Within DFT-r2SCAN, LiHfRhPb (space group #216) is found to have a cell volume V of 272.8 Å³ and a number of formula units Z of 4.

LaCo2Al9 (space group #141) was studied in DFT-r2SCAN, where its unit-cell volume (Z = 4) equals 762.7 Å³ and its volume per atom equals 15.89 Å³.

TiNb5Mo4Co2 (space group I4mm) was studied in r2SCAN+rVV10, where its cell volume V equals 374.5 Å³ and its number of formula units Z equals 2.

Within MACE-MPA-0 (machine-learned potential), TiW (space group #65) is found to have a unit cell volume of 64.29 Å³ and a number of atoms in the cell of 4.

Within r2SCAN+U, Li4CuCo5O12 (space group C2/m) is found to have a unit cell volume of 392.5 Å³ and a number of formula units Z of 2.

Within MACE-MPA-0 (machine-learned potential), Nb2Cr3Co (space group #166) is found to have a unit-cell volume (hexagonal axes) of 246.1 Å³ and a number of formula units Z of 3.

Within DFT-HSE06, UIr2Ge2 (space group #139) (remark: not the ground state; doubtful) is found to have a cell volume V of 179.9 Å³ and a number of atoms in the cell of 10.

Y2Co3Al (space group #166) was studied in DFT-r2SCAN, where its unit cell volume (hexagonal axes, 18 atoms) equals 302.6 Å³.

Within PET-OMAD-S (machine-learned potential), WTaC2 (space group #156) is found to have a unit cell volume of 52.82 Å³, a number of formula units Z of 1 and a volume per atom of 13.20 Å³.

HgZnTe2 (space group R3m) was studied in AM05, where its conventional cell volume (hexagonal axes, 12 atoms) equals 372.8 Å³ and its volume per atom equals 31.07 Å³.

PbCdSe2 (space group #160) was studied in revPBE, where its cell volume (hexagonal axes, Z = 3) equals 431.9 Å³ and its volume per atom equals 35.99 Å³.

Bi2NiO6 (space group P-31m) was studied in r2SCAN+U, where its unit cell volume equals 113.0 Å³ and its number of atoms in the cell equals 9.

Tl2BiSbS4 (space group #6) was studied in DFT-r2SCAN, where its cell volume equals 216.4 Å³, its number of formula units Z equals 1 and its volume per atom equals 27.05 Å³.

Sn2BiNbO6 (space group #146) was studied in r2SCAN+rVV10, where its unit-cell volume (hexagonal axes) equals 527.8 Å³ and its number of formula units Z equals 3.

Mg4PdGa3 (space group #123) was studied in DFT-r2SCAN, where its unit cell volume equals 141.1 Å³ and its number of formula units Z equals 1.

Within DFT-PBE, potassium hexachlorotungstate(IV) (space group #225) is found to have a unit cell volume of 1018 Å³ and a number of formula units Z of 4.

Within DFT-r2SCAN, TeSeO4 (space group #81) is found to have a cell volume V of 379.0 Å³, a number of formula units Z of 4 and a volume per atom of 15.79 Å³.

C12H4Cl4S4 (space group #14) was studied in r2SCAN+D3(BJ), where its volume of the conventional unit cell (Z = 2) equals 702.8 Å³ and its volume per atom equals 14.64 Å³.

Within DFT-PBE, TaV2WCN3 (space group #156) is found to have a unit cell volume (Z = 1) of 78.27 Å³.

Within SevenNet-l3i5 (machine-learned potential), 3R-AgScO2 is found to have a unit cell volume (hexagonal axes) of 170.6 Å³, a number of atoms in the cell of 12 and a volume per atom of 14.22 Å³.

Within DFT-PBE, InGa3O6 (space group Cm) is found to have a conventional cell volume of 236.2 Å³ and a number of formula units Z of 2.

Be4Se3O (space group #215) was studied in MACE-MPA-0 (machine-learned potential), where its unit cell volume (Z = 1) equals 115.8 Å³.

EuZr(AsO4)2 (space group C2/m) was studied in DFT-r2SCAN, where its volume of the conventional unit cell equals 356.4 Å³ and its number of atoms in the cell equals 24.

Within r2SCAN+rVV10, HgGeSe (space group #11) is found to have a conventional cell volume of 152.8 Å³, a number of formula units Z of 2 and a volume per atom of 25.47 Å³.